Computed values

PBEsol+DMFT at 600 K gives Ga1 O4 Ru1 (#109) (double counting: following, kelvin: 600) a magnetic ions' share of the states at the poorer edge of the gap by DMFT, taken as 0 if there is no gap or a wide band sets it of 53 %.
PBEsol+DMFT at 600 K with a fixed double counting predicts that Fe1 Ni1 P1 (#119) (double counting: fixed, kelvin: 600) has a magnetic ions' share of the states at the poorer edge of the gap by DMFT, taken as 0 if there is no gap or a wide band sets it of 0.0 %.
PBEsol+DMFT at 600 K with U = 6.2 eV predicts that MnAl2O4 spinel (#227) (u: 6.2, double counting: following, kelvin: 600) has a magnetic ions' share of the states at the poorer edge of the gap by DMFT, taken as 0 if there is no gap or a wide band sets it of 0.0 %.
PBEsol+DMFT at 600 K with U = 5.7 eV gives Al1 B2 Cr1 O6 (#148) (u: 5.7, double counting: following, kelvin: 600) a magnetic ions' share of the states at the poorer edge of the gap by DMFT, taken as 0 if there is no gap or a wide band sets it of 79 %.
PBEsol+DMFT at 600 K with a fixed double counting predicts that Co1 Rh2 Sn1 (#139) (double counting: fixed, kelvin: 600) has a magnetic ions' share of the states at the poorer edge of the gap by DMFT, taken as 0 if there is no gap or a wide band sets it of 0.0 % and a mean lasting moment of the Co atoms by DMFT of 1.9 μB.
PBEsol+DMFT at 600 K with a fixed double counting gives Co2 Ni1 Ti1 (#123) (double counting: fixed, kelvin: 600) a magnetic ions' share of the states at the poorer edge of the gap by DMFT, taken as 0 if there is no gap or a wide band sets it of 0.0 %.
PBEsol+DMFT at 600 K with a fixed double counting gives Mn1 P1 Ta1 (#62) (double counting: fixed, kelvin: 600) a magnetic ions' share of the states at the poorer edge of the gap by DMFT, taken as 0 if there is no gap or a wide band sets it of 0.0 % and a mean lasting moment of the Mn atoms by DMFT of 1.2 μB.
PBEsol+DMFT at 600 K predicts that KMnBi (P4/nmm) (double counting: following, kelvin: 600) has a magnetic ions' share of the states at the poorer edge of the gap by DMFT, taken as 0 if there is no gap or a wide band sets it of 0.0 %.
PBEsol+DMFT at 600 K predicts that spinel MgCr2S4 (double counting: following, kelvin: 600) has a magnetic ions' share of the states at the poorer edge of the gap by DMFT, taken as 0 if there is no gap or a wide band sets it of 56 %.
PBEsol+DMFT at 600 K gives Mn2 O5 S1 (#12) (double counting: following, kelvin: 600) a magnetic ions' share of the states at the poorer edge of the gap by DMFT, taken as 0 if there is no gap or a wide band sets it of 0.0 %.
PBEsol+DMFT at 600 K predicts that Co1 Cs4 I2 S2 (#71) (double counting: following, kelvin: 600) has a magnetic ions' share of the states at the poorer edge of the gap by DMFT, taken as 0 if there is no gap or a wide band sets it of 55 %.
PBEsol+DMFT at 600 K predicts that Hf1 Mn1 O3 (#161) (double counting: following, kelvin: 600) has a magnetic ions' share of the states at the poorer edge of the gap by DMFT, taken as 0 if there is no gap or a wide band sets it of 14 %.
PBEsol+DMFT at 600 K with a fixed double counting gives Fe3NiN (Pm-3m) (double counting: fixed, kelvin: 600) a magnetic ions' share of the states at the poorer edge of the gap by DMFT, taken as 0 if there is no gap or a wide band sets it of 0.0 %.
PBEsol+DMFT at 600 K gives Fe1 O2 Tl1 (#46) (double counting: following, kelvin: 600) a magnetic ions' share of the states at the poorer edge of the gap by DMFT, taken as 0 if there is no gap or a wide band sets it of 8 %.
PBEsol+DMFT at 600 K with a fixed double counting gives L10 CoNi (P4/mmm) (double counting: fixed, kelvin: 600) a magnetic ions' share of the states at the poorer edge of the gap by DMFT, taken as 0 if there is no gap or a wide band sets it of 0.0 %.
PBEsol+DMFT at 600 K with a fixed double counting predicts that Cr1 Rh6 V1 (#187) (double counting: fixed, kelvin: 600) has a magnetic ions' share of the states at the poorer edge of the gap by DMFT, taken as 0 if there is no gap or a wide band sets it of 0.0 %.